monoclinic HfZrTiNiPd3As4 [Pm, No. 6] by r2SCAN => mean Bader basin volume (Hf) 13.8 Å³, mean Bader basin volume (Zr) 13.6 Å³, mean Bader basin volume (Ti) 10.5 Å³, mean Bader basin volume (Ni) 13.3 Å³, mean Bader basin volume (Pd) 18.1 Å³, mean Bader basin volume (As) 20.5 Å³